Crystal & Symmetry & Functional & Energy separation between the two highest valence bands [eV] \\
\hline
monoclinic Cs2Cu2GeBr6 & No. 12 & r²SCAN+rVV10 & 0.18 \\